DFT results

CdHgS2 [I-42d] by PET-OMAD-S (machine-learned potential) -> cell volume 400.2 Å³, number of formula units Z 4
YIn<sub>3</sub>Cu<sub>4</sub>O<sub>8</sub> [No. 166] by DFT (r2SCAN) -> cell volume (hexagonal axes, 48 atoms) 680.4 Å³
ScNbN<sub>2</sub>O [No. 65] by MACE-MPA-0+D3(BJ) (machine-learned potential) -> cell volume 326.4 Å³, number of formula units Z 4
MgCdPb<sub>2</sub>O<sub>4</sub> [No. 99] by rev-vdW-DF2 -> cell volume 141.7 Å³, number of atoms in the cell 8
Co3CeB2 [P6/mmm, No. 191] by DFT (r2SCAN) -> cell volume (6 atoms) 64.98 Å³, volume per atom 10.83 Å³
Co<sub>2</sub>Pd [No. 139] by MACE-MPA-0 (machine-learned potential) -> cell volume 75.58 Å³, number of atoms in the cell 6
Ba<sub>2</sub>Sb [No. 139] by r²SCAN+SOC -> cell volume (12 atoms) 521.4 Å³
Pb<sub>7</sub>Sb<sub>8</sub>S<sub>19</sub> [No. 15] by r²SCAN+rVV10 -> cell volume (136 atoms) 3478 Å³
VMnFe<sub>4</sub>Si<sub>2</sub> [No. 166] by DFT (r2SCAN) -> cell volume (hexagonal axes) 259.4 Å³, number of atoms in the cell 24
Cr<sub>2</sub>Ti<sub>2</sub>N<sub>5</sub> [No. 12] by DFT (r2SCAN) -> cell volume (18 atoms) 176.6 Å³, volume per atom 9.810 Å³
LiAlH4 [P-43m] by PET-MAD-S 1.6 (machine-learned potential) -> cell volume 65.01 Å³, number of atoms in the cell 6, volume per atom 10.84 Å³
SnGe [No. 166] by PET-OMAD-S (machine-learned potential) -> cell volume (hexagonal axes) 345.2 Å³, number of formula units Z 6, volume per atom 28.77 Å³
B<sub>2</sub>NP [No. 187] by vdW-DF2 -> cell volume (Z = 1) 53.66 Å³, volume per atom 13.41 Å³
Ti2CrH2 [I4/mmm] by r²SCAN+rVV10 -> cell volume 97.67 Å³, number of atoms in the cell 10
PtAg [No. 166] by DFT (r2SCAN) -> cell volume (hexagonal axes, 12 atoms) 192.2 Å³
IrAl<sub>3</sub> [No. 13] by DFT (r2SCAN) -> cell volume (8 atoms) 115.5 Å³, volume per atom 14.43 Å³
SrPd2H2 [P6/mmm] by DFT (r2SCAN) -> cell volume (5 atoms) 71.00 Å³, volume per atom 14.20 Å³
CaAuZn<sub>2</sub>Si [No. 107] by DFT (r2SCAN) -> cell volume 186.5 Å³, number of atoms in the cell 10
BaSrRuTiO6 [P4/nmm] by MACE-MPA-0 (machine-learned potential) -> cell volume (Z = 2) 257.7 Å³
Na3V3O8 [P-3m1] by r²SCAN+U -> cell volume 176.7 Å³, number of formula units Z 1
Cd2AlNS2 [Cmc21] by DFT (PBEsol) -> cell volume (Z = 4) 453.7 Å³
HfAuAl [No. 194] by DFT (PBEsol) -> cell volume (Z = 2) 105.5 Å³, volume per atom 17.58 Å³
LaMnFeCrN4 [Pmm2] by r²SCAN+rVV10 -> cell volume 87.36 Å³, number of atoms in the cell 8
InGaPAs [No. 160] by DFT (PBE) -> cell volume (hexagonal axes) 301.1 Å³, number of formula units Z 3, volume per atom 25.09 Å³